First-principles data

Calculations on trigonal SrLaPt2Zn2 intermetallic [P-3m1, no. 164] with DFT (r2SCAN) yield a heat of formation of -0.9 eV/atom.
With DFT (r2SCAN), we obtain for trigonal Co15Pt5Cu3Ga intermetallic [P-3m1, no. 164] a heat of formation of -0.1 eV/atom.
Calculations on tetragonal InSnBi intermetallic [I4mm, no. 107] with hybrid DFT (HSE06) (remark: doubtful: it includes the strain energy of another functional's geometry) yield a heat of formation of 0.1 eV/atom.
With DFT (r2SCAN), we obtain for tetragonal Pt9InGa2 intermetallic [P4/mmm, no. 123] a heat of formation of -0.4 eV/atom.
With BEEF-vdW, we obtain for monoclinic ZrAg2In intermetallic [P2/m, no. 10] a heat of formation of 0.0 eV/atom.
With DFT (r2SCAN), we obtain for tetragonal Ti2Ir9Zn intermetallic [P4/mmm, no. 123] a heat of formation of -0.5 eV/atom.
With r2SCAN+rVV10, we obtain for orthorhombic sodium barium arsenide (NaBaAs2) [Pnma, no. 62] a heat of formation of -0.9 eV/atom.
Calculations on monoclinic MgMn2Fe2(PO4)4 [Pm, no. 6] with r2SCAN+U yield a heat of formation of -2.3 eV/atom.